1. BaAu2GeTe4 (I222): PET-MAD-S 1.6 (machine-learned potential) (remark: doubtful: it relaxed to a cell whose proportions differ from the given one's by over 8%) conventional cell volume (Z = 2) 527.1 Å³
2. CrB-type YbSi: PET-OMat-S (machine-learned potential) conventional cell volume (Z = 4) 164.7 Å³, volume per atom 20.59 Å³
3. L12 Pt3Hf (Pm-3m, no. 221): HSE conventional cell volume 64.06 Å³, number of atoms in the cell 4
4. PmLa2Rb3Se6 (C2/m, no. 12): r2SCAN+rVV10 conventional cell volume (Z = 2) 792.0 Å³
5. Li3AgCu2P2S8 (C2): PET-OMat-S+D3(BJ) (machine-learned potential) conventional cell volume 586.1 Å³, number of atoms in the cell 32, volume per atom 18.32 Å³
6. GaCoIrV (F-43m, no. 216): GGA-PBEsol conventional cell volume 204.1 Å³, number of formula units Z 4
7. BaCaGa4 (Immm): r²SCAN conventional cell volume 313.9 Å³, number of formula units Z 2
8. Sn2Ga2S5 (Pna2_1, no. 33): LAK conventional cell volume 924.8 Å³, number of formula units Z 4
9. GaAlN2 (Pmc2_1, no. 26): r²SCAN conventional cell volume 87.25 Å³, number of formula units Z 2
10. CuRuSi2 (P4/mmm): PET-OMat-S (machine-learned potential) conventional cell volume (Z = 3) 156.3 Å³
11. Ga2La (P6/mmm, no. 191): rev-vdW-DF2 conventional cell volume 71.68 Å³, number of atoms in the cell 3, volume per atom 23.89 Å³
12. GaZnCuS3 (Cm, no. 8): HSE conventional cell volume 464.0 Å³, number of formula units Z 4
13. CrW3B4 (Imm2, no. 44): SevenNet-0 (machine-learned potential) conventional cell volume (16 atoms) 163.3 Å³
14. HgSrS2 (C2/m, no. 12): GGA-PBEsol conventional cell volume (8 atoms) 234.1 Å³
15. Cr2Y2S5 (P2_1, no. 4): r2SCAN+rVV10 conventional cell volume (18 atoms) 354.8 Å³, volume per atom 19.71 Å³
16. ScZrP (Pnma): r²SCAN conventional cell volume 219.1 Å³, number of formula units Z 4, volume per atom 18.26 Å³
17. AuNb (P4/nmm, no. 129): GGA-PBEsol conventional cell volume (Z = 4) 139.2 Å³
18. V2TiHfS8 (Cmm2, no. 35): GGA-PBE conventional cell volume 470.9 Å³, number of formula units Z 2, volume per atom 19.62 Å³
19. Cd5Hg3Se6Te2 (R3m): GGA-PBEsol conventional cell volume (hexagonal axes) 1432 Å³, number of atoms in the cell 48, volume per atom 29.83 Å³
20. Cr4GaCuS8 (F-43m, no. 216): MACE-MPA-0 (machine-learned potential) conventional cell volume 997.8 Å³, number of atoms in the cell 56
21. InNaFr2F6 (Fm-3m, no. 225): r2SCAN+D4+SOC conventional cell volume (Z = 4) 724.5 Å³
22. Sb2O2Se (I4/mmm, no. 139): DFT-LDA conventional cell volume 161.9 Å³, number of formula units Z 2
23. In2ZrI6 (P21/c): r2SCAN+rVV10 conventional cell volume (Z = 2) 701.5 Å³, volume per atom 38.97 Å³
24. Sc2PC (R-3m, no. 166): optB88-vdW conventional cell volume (hexagonal axes) 186.4 Å³, number of formula units Z 3